{"formula": "hexagonal LaBr3", "sg": "P63/m", "case": "(10-10) surface, ending in Br over Br and La, from the bulk band edges", "xc": "r2SCAN+rVV10", "surface electron affinity [eV]": 3.84}